First-principles data

* rhombohedral ZrFe3 intermetallic (space group R-3m, No. 166): DFT-r2SCAN Fe–Fe nearest-neighbor distance 2.45 Å, first-neighbor distance r(Zr–Fe) 2.86 Å
* orthorhombic Ti6Ru5Rh intermetallic (space group Immm, No. 71): DFT-r2SCAN first-neighbor distance r(Ti–Ru) 2.64 Å, first-neighbor distance r(Ti–Rh) 2.67 Å
* triclinic NiTiO3 (nickel(II) titanate) (space group P1, No. 1): r2SCAN+U first-neighbor distance r(Ti–O) 1.84 Å, first-neighbor distance r(Ni–O) 1.99 Å
* Cr4Al13Ge4 (space group F-43m): DFT-r2SCAN first-neighbor distance r(Al–Ge) 2.39 Å, first-neighbor distance r(Cr–Ge) 2.44 Å, first-neighbor distance r(Cr–Al) 2.45 Å
* Mg8PdIn2 (space group Immm): DFT-r2SCAN first-neighbor distance r(Mg–Pd) 2.62 Å, first-neighbor distance r(Mg–In) 2.99 Å, Mg–Mg nearest-neighbor distance 3.04 Å
* NaSn2VBr8 (space group P2/m): r2SCAN+U+rVV10 first-neighbor distance r(V–Br) 2.52 Å, first-neighbor distance r(Sn–Br) 2.83 Å, first-neighbor distance r(Na–Br) 2.84 Å
* monoclinic cesium calcium zinc oxide Cs2CaZn2O4 (space group C2/m, No. 12): DFT-r2SCAN first-neighbor distance r(Zn–O) 1.91 Å, first-neighbor distance r(Ca–O) 2.37 Å, first-neighbor distance r(Cs–O) 3.13 Å
* tetragonal MgHf intermetallic (space group P4/nmm, No. 129): DFT-r2SCAN Hf–Hf nearest-neighbor distance 3.04 Å, Mg–Mg nearest-neighbor distance 3.06 Å